First-principles data

Q: What does r²SCAN give for CaRh3C (space group No. 221)?
A: The interband ε_2 at 0.5 eV is 16, the interband ε_2 at 0.75 eV is 11, the interband ε_2 at 1 eV is 17, the interband ε_2 at 1.25 eV is 24, the interband ε_2 at 1.5 eV is 29 and the interband ε_2 at 2 eV is 28.

Q: What does AM05 give for NbTi2SiC4 (space group No. 156)?
A: The average DOS within approximately ±0.2 eV of the Fermi level is 0.324 states/eV per atom.

Task: estimate the r²SCAN result for amorphous As2Se3 (remark: a learned potential made the glass).
Answer: static dielectric constant 13.05 and high-frequency dielectric constant 8.25

Task: estimate the r2SCAN+U result for CsU(PO4)2 (space group C2/m).
Answer: calculated minimum direct band gap 2.66 eV and calculated energy gap including spin-orbit interaction 2.38 eV